formula & symmetry & functional & ε$_1$ at 633 nm & optical dielectric constant (imaginary part, 633 nm) \\
\hline
CaScAg$_4$ & Cmmm & r2SCAN & -2.2 & 16 \\
Rb$_2$Na(O$_2$)$_4$ & C2/m & r2SCAN & 1.6 & 0.01 \\
La6Ge2Te3S & C2/m & r2SCAN+rVV10 & 5.2 & 6.6 \\
Mg$_2$InGa & P4/mmm & r2SCAN & -8.8 & 28 \\
Na$_2$Pd$_3$In & R$\bar{3}$m & r2SCAN & -6.9 & 15 \\
Li$_3$Ag$_2$Ge$_3$ & Pn$\bar{3}$m & r2SCAN & -23 & 21 \\
Sc4AuGa3 & P4/mmm & r2SCAN & -2.4 & 22 \\
Ti$_3$Pt$_2$In$_3$ & P$\bar{6}$2m & r2SCAN & -0.88 & 24 \\
Ca$_2$IrCu$_3$Ge$_4$ & P$\bar{4}$m2 & r2SCAN & -10 & 10 \\
PaHICl & R3m & r2SCAN+rVV10 & 3.0 & 1.3 \\
Ti$_2$TaB & Cmcm & r2SCAN & 3.2 & 27 \\
Ta4VRu3 & P4/mmm & r2SCAN & 2.7 & 37 \\
La$_2$Zn$_{12}$Al$_5$ & R$\bar{3}$m & r2SCAN & -12 & 40 \\
TiV$_2$Si$_6$ & C222 & r2SCAN & 14 & 24 \\
Pt$_{12}$Sn$_3$Bi & P4/mmm & r2SCAN & 14 & 43 \\
Ac$_5$TlAl$_5$ & P$\bar{6}$m2 & r2SCAN & -2.1 & 28 \\
Y2AuIn & P4/mmm & r2SCAN & -1.3 & 18 \\
LaTi$_2$Co$_2$ & I4/mmm & r2SCAN & 2.4 & 26 \\
Y$_2$Pt$_3$Cu & P6$_3$/mmc & r2SCAN & 5.7 & 25 \\
FePt & C2/m & r2SCAN & -7.4 & 25 \\
BaIrGa$_3$ & Pm$\bar{3}$m & r2SCAN & 12 & 15 \\
ZnSc$_4$N$_2$S & P$\bar{6}$m2 & r2SCAN & 2.3 & 7.2 \\
LaYPt$_4$Ge$_4$ & P4mm & r2SCAN & -4.2 & 13 \\
Hf4NSe5 & C2/m & r2SCAN & 12 & 12 \\